compound; space group; method; result
CdZnO2; R3m; PET-OMat-S (machine-learned potential); "unit cell volume (hexagonal axes) 175.2 Å³; number of formula units Z 3; volume per atom 14.60 Å³"
Ti4Ni4GeSi3; Pm; MACE-MPA-0 (machine-learned potential); "unit cell volume 161.7 Å³; number of formula units Z 1"
PtAu4Li4; I4/mmm; DFT (r2SCAN); "unit cell volume 275.5 Å³; number of formula units Z 2"
GdPtAl2; Cmcm; DFT (r2SCAN); "unit cell volume 310.6 Å³; number of atoms in the cell 16"